r²SCAN+U predicts that Tl2MgV3F12 in C2/m has a hull distance of 10 meV atom⁻¹, a DOS at E$_F$ of 0.17 per eV per atom, a band value of the electronic specific heat coefficient of 7.0 mJ/(mol K²), a mass per unit volume of 4.80 g/cc and a ΔH$_f$ (incl. SOC) of -2.998 eV atom⁻¹. DFT-r2SCAN gives Zn$_2$AgPt in Fm-3m, no. 225 a hull distance of 38 meV atom⁻¹, a cohesive energy of 3.22 eV atom⁻¹, a DOS at E$_F$ of 0.28 per eV per atom, a band value of the electronic specific heat coefficient of 2.68 mJ/(mol K²), a mass per unit volume of 12.21 g/cc and a ΔH$_f$ (incl. SOC) of -0.327 eV atom⁻¹.